DFT results

[HSE06] BaRb2P2O6 (space group C2/m, monoclinic): theoretical bandgap energy = 6.00 eV
[r²SCAN+rVV10 shifted to the HSE06 gap] C12H32Br2NiO4S6 (space group P-1): lowest photon energy with direct absorption coefficient α_dir ≥ 1 μm⁻¹ = 3.66 eV, theoretical blueshift of the absorption onset from the bandgap = 0.08 eV, lowest photon energy with direct absorption coefficient α_dir ≥ 10 μm⁻¹ = 4.75 eV, optical absorption coefficient for vertical transitions at a wavelength of 589 nm = 0.00 per μm, theoretical maximum power conversion efficiency of a 0.5 μm thick solar cell from direct absorption = 0.4 %
[r2SCAN] Ga5Ca2Ge (space group Cmcm, orthorhombic): mean Bader atomic volume of calcium = 14.5 Å³, mean Bader atomic volume of gallium = 21.5 Å³, mean Bader atomic volume of germanium = 29.6 Å³
[r²SCAN+rVV10] hexagonal PtSb (10-10)/orthorhombic IrGe (101) stack: interfacial work of separation = 1.90 J m-2, shortest nearest-neighbour distance across the interface = 2.54 Å, work function difference (PtSb minus IrGe) = -0.401 eV
[r2SCAN] CuV2Si (space group Ama2, orthorhombic), on the lattice of V2CuGa (remark: doubtful): electronic density of states near the Fermi level (within about 0.2 eV) = 0.786 states/eV per atom
[r²SCAN+rVV10] C5H7O2Tl (space group Iba2, orthorhombic): energy separation ΔE to the next valence band = 0.00 eV
[r2SCAN] Cu5PdGe2 (space group Pbam, orthorhombic): product of resistivity and electron mean free path along the least favourable axis = 10.2 ×10⁻¹⁶ Ω m²
[r2SCAN] ZnO (space group F-43m): B0 = 150 GPa [observed: ZnO (P63mc): bulk modulus 139.4 GPa (adiabatic)]
[r²SCAN+rVV10] CrTlTe2 (space group P-3m1, trigonal): partial DOS of Tl 6s states at EF per eV and Tl atom = 0.031, partial DOS of Tl 6p states at EF per eV and Tl atom = 0.10, partial DOS of Cr 3d states at EF per eV and Cr atom = 0.20, partial DOS of Te 5s states at EF per eV and Te atom = 0.015, partial DOS of Te 5p states at EF per eV and Te atom = 0.12
[r2SCAN] Pd12W (space group Im-3, cubic): Fermi-level density of states = 0.76 per eV per atom
[r2SCAN] Ba4GeBi (space group C2/c, monoclinic): product of resistivity and electron mean free path along the least favourable axis = 177 ×10⁻¹⁶ Ω m², spin polarization of the current = -34 %
[r²SCAN with HSE06 band edges] ScBiO4 (space group Cmmm, orthorhombic), native Bi interstitial: transition level (+5/+4) below Ec = 0.88 eV, transition level (+4/+3) above Ev = 0.87 eV, transition level (+4/+3) below Ec = 0.88 eV, triple donor level (+3/+2) above Ev = 1.64 eV, triple donor level (+3/+2) below Ec = 0.11 eV, double donor level (+2/+1) above Ev = 1.70 eV
[r2SCAN] PdSr (space group Pnma, orthorhombic): C44 = 28.2 GPa, C55 = 20.0 GPa, C66 = 23.5 GPa
[r2SCAN] Pt10YCa (space group Pmmm, orthorhombic): width of the hyperbolic region = 0.00 eV, mean imaginary dielectric constant ε₂ due to interband transitions at wavelengths of 800 to 2500 nm = 50
[r²SCAN+U] Yb2Co3O8 (space group C2): theoretical smallest direct band-gap energy Eg,dir = 0.53 eV, theoretical band gap in the presence of spin-orbit coupling = 0.54 eV
[r2SCAN] Mg2CuO3 (space group C2/m, monoclinic): net magnetization = 0.00 μB/atom